Computed values

| Compound | Space group | Case | Theory | Remark | Result |
|---|---|---|---|---|---|
| monoclinic Ag2La2Rh | C2/m | - | r2SCAN | - | hyperbolic window width 0.00 eV; mean imaginary part of the interband dielectric function from 800 to 2500 nm 32 |
| Nb5W4Al | P4/mmm | - | r2SCAN | - | volume 16.8 Å³/atom |
| orthorhombic Hg2O4Si | Fddd | - | r2SCAN+rVV10 | - | average net Bader charge per Hg atom 1.12 e; average net Bader charge per Si atom 3.30 e; average net Bader charge per O atom -1.39 e |
| orthorhombic IrOSc3(001) surface | Cmcm | half a layer of O termination above Sc | r2SCAN | - | work function φ 3.20 eV |
| HgBeTe2 | Cm | electrons | r2SCAN+SOC | The undoped crystal's own electrons and holes change the coefficient by 10 μV/K or more up to 10¹⁸ per cm³ at 900 K, and the second set's often at heavier doping and lower temperature too. Those values hang on the gap, and on giving electrons and holes the same relaxation time. r2SCAN usually makes a gap too narrow. HSE06 gives these bands a gap of 1.37 eV | largest ratio of power factor to scattering time at 300 K 14 ×10¹⁰ W/(m K² s); largest ratio of power factor to scattering time at 600 K 41 ×10¹⁰ W/(m K² s); largest ratio of power factor to scattering time at 900 K 67 ×10¹⁰ W/(m K² s) |
| monoclinic La7Rh5 | C2/m | - | r2SCAN | - | shortest La–Rh distance 2.85 Å |
| tetragonal Cu2NbPt9 | P4/mmm | - | r2SCAN | - | ⟨V_Bader⟩(Nb) 11.2 Å³; ⟨V_Bader⟩(Pt) 16.3 Å³; ⟨V_Bader⟩(Cu) 10.1 Å³ |
| rhombohedral Ba2CmSbO6 | R-3 | - | r2SCAN shifted to the HSE06 gap | - | absorption threshold for vertical transitions at α = 1 μm⁻¹ 4.80 eV; calculated absorption onset relative to the band gap 0.41 eV; absorption threshold for vertical transitions at α = 10 μm⁻¹ 5.40 eV; direct absorption coefficient at 589 nm 0.00 per μm; ideal solar cell efficiency η (thickness L = 0.5 μm, direct absorption) 0.0 % |
| trigonal ordered Ge0.25Si0.75O2 | P3_221 | - | r2SCAN | - | longitudinal e_max 0.20 C/m²; highest longitudinal piezoelectric charge constant d 3.1 pC/N; largest shear piezoelectric modulus d 6.2 pC/N; absolute hydrostatic piezoelectric constant dh 0.0 pC/N; maximum g33 over all directions 71.6 mV m/N; largest electromechanical coupling k_t² 1.2 % |
| rhombohedral Cu8Sc3Zn | R3m | - | r2SCAN | - | formation energy per atom -0.22 eV/atom |
| monoclinic CdHgSe7TeZn6 | Cm | - | AM05 | doubtful: it includes the strain energy of another functional's geometry | mixing enthalpy with respect to Cm CdHgZn6Te8 and Cm CdHgZn6Se8 10.38 meV per atom |
| hexagonal TiU2(11-22) surface | P6/mmm | - | r2SCAN | - | surface energy σ 2.12 J m-2 |
| SrPdAl9 | P63/mmc | - | r2SCAN | - | compression modulus 78 GPa |
| monoclinic AgAuCl4 | C2/c | +2% biaxial strain in the (001) plane | PET-OMAD-S+D3(BJ) (machine-learned potential) | without LO-TO splitting | maximum zone-center phonon frequency (no LO-TO splitting) 349 cm⁻¹ |
| Nb2Co2SiGe | P21/m | 2 + 2 superlattice | MACE-MPA-0 (machine-learned potential) | - | elastic-constant Debye temperature TD 490.5 K |
| tetragonal La2NiY(110) surface | P4mm | 7.4 Å film | r2SCAN+rVV10 | - | surface energy σ 1.00 J m-2 |
| trigonal As2O8SnSr | P-3 | - | r2SCAN | - | Sn 5s orbital occupancy per atom 0.6; mean energy of the filled tin 5s states measured from the valence band edge -7.50 eV; Sn 5p orbital occupancy per atom 0.9; mean energy of the filled tin 5p states measured from the valence band edge -5.03 eV; As 4s orbital occupancy per atom 0.5; mean energy of the filled arsenic 4s states measured from the valence band edge -8.44 eV |
| tetragonal Bi2OSSr5 | P4/mmm | - | r2SCAN+rVV10 | - | compression modulus 44 GPa |
| Ca2Ni3IrSi4 | P-4m2 | 193Ir Mössbauer spectrum | r2SCAN | - | chemical isomer shift of Ir relative to iridium metal 0.58 mm/s |
| BaPtSb | I41md | - | r2SCAN+rVV10 | - | D(EF) with spin-orbit interaction 0.50 per eV per atom |
| monoclinic C2H4N4S | P2_1/c | - | r2SCAN+rVV10 shifted to the HSE06 gap | - | absorption threshold for vertical transitions at α = 1 μm⁻¹ 4.52 eV; calculated absorption onset relative to the band gap 0.05 eV; absorption threshold for vertical transitions at α = 10 μm⁻¹ 4.58 eV; direct absorption coefficient at 589 nm 0.00 per μm; ideal solar cell efficiency η (thickness L = 0.5 μm, direct absorption) 0.0 % |
| monoclinic K2SnTe6Th2 | C2/m | - | r2SCAN+rVV10 | - | electric field gradient (EFG) Vzz at potassium nuclei -0.64 ×10²¹ V/m²; EFG asymmetry parameter η at the K site 0.32; magnitude of the K quadrupole coupling constant 0.939 MHz; highest-frequency K NQR line 0.477 MHz; electric field gradient (EFG) Vzz at thorium nuclei 4.64 ×10²¹ V/m²; EFG asymmetry parameter η at the Th site 0.13 |
| orthorhombic PtTa | Cmcm | -1.5% biaxial strain in the (010) plane | PBEsol | - | lowest q = 0 optical phonon frequency ν_opt (minus sign if imaginary) 89.90 cm⁻¹ |
| rhombohedral ordered NiGa0.25Al0.75 | R3 | - | r2SCAN | - | ε″ (interband, 3 eV) 14; ε″ (interband, 5 eV) 10 |
| tetragonal Bi4F13Tl | I-4 | - | r2SCAN | - | distance to the convex hull 0.0 meV per atom; atomization energy per atom 3.80 eV/atom; theoretical density 7.95 g/cm^3; ΔHf (incl. SOC) -2.401 eV/atom |
| monoclinic Cu2Se3Y | C2/m | - | r2SCAN | - | product of resistivity and electron mean free path along the least favourable axis 73.2 ×10⁻¹⁶ Ω m² |
| orthorhombic Pt3Rb2Te4 | Fmmm | - | HSE06 | - | calculated Eg^dir 1.63 eV; calculated electronic band gap Eg with SOC included 1.34 eV; calculated min. direct gap (incl. SOC) 1.60 eV |
| film of PaN(111) on β-MoTe2(001) | - | - | r2SCAN+rVV10 | - | ideal work of separation (W_sep) 2.32 J m-2; d_min (film–substrate) 3.05 Å; Φ(PaN) − Φ(MoTe2) -1.43 eV |
| triclinic C6H9N5Pd | P-1 | - | r2SCAN+rVV10 | - | formation energy per atom -0.08 eV/atom |
| rhombohedral O6PdPuSr2 | R-3 | - | r2SCAN | - | shortest Pd–O distance 2.03 Å; shortest Pu–O distance 2.17 Å; shortest Sr–O distance 2.53 Å |
| C5H3BrN2S | P21/c | - | r2SCAN+rVV10 shifted to the HSE06 gap | - | absorption threshold for vertical transitions at α = 1 μm⁻¹ 4.27 eV; calculated absorption onset relative to the band gap 0.04 eV; absorption threshold for vertical transitions at α = 10 μm⁻¹ 4.28 eV; direct absorption coefficient at 589 nm 0.00 per μm; ideal solar cell efficiency η (thickness L = 0.5 μm, direct absorption) 0.0 % |
| tetragonal Ca2Pd9Zr | P4/mmm | - | r2SCAN | - | ε″ (interband, 3 eV) 13; ε″ (interband, 5 eV) 7.1 |